DFT results

r²SCAN gives ErCu(TeO3)2Br [No. 14] (remark: 4f levels left out) an energy above hull of 0.0 meV/atom, a density of 5.97 g/cm³ and a net moment without 4f moments of 0.00 μB per formula unit.
r²SCAN predicts that ScInTeO6 [P-31c] has an energy above hull of 72 meV/atom, a cohesive energy of 4.93 eV/atom, a density of 5.87 g/cm³ and a formation energy with spin-orbit coupling of -2.058 eV/atom.
r2SCAN+rVV10 gives C13H15N3O5 [P-1] an energy above hull of 153 meV/atom, a cohesive energy of 4.93 eV/atom and a density of 1.52 g/cm³.
r2SCAN+rVV10 predicts that AsN [Cm] has an energy above hull of 23 meV/atom, a cohesive energy of 3.93 eV/atom and a density of 3.14 g/cm³.
r²SCAN gives hafnium germanate [No. 141] an energy above hull of 20 meV/atom, a cohesive energy of 6.41 eV/atom, a density of 7.52 g/cm³ and a formation energy with spin-orbit coupling of -2.804 eV/atom.
r²SCAN predicts that CaZnAsF [No. 129] has an energy above hull of 29 meV/atom, a cohesive energy of 3.89 eV/atom and a density of 4.78 g/cm³.
r2SCAN+rVV10 gives K2SeCl8 [No. 12] an energy above hull of 61 meV/atom, a cohesive energy of 2.46 eV/atom and a density of 2.32 g/cm³.
r2SCAN+rVV10 predicts that Tl4AlF7 [No. 12] has an energy above hull of 35 meV/atom, a cohesive energy of 4.19 eV/atom, a density of 7.46 g/cm³ and a formation energy with spin-orbit coupling of -2.512 eV/atom.